## NiO₃Ti (R3, rhombohedral)
r²SCAN results
conventional cell volume (hexagonal axes): 605.8 Å³
number of atoms in the cell: 60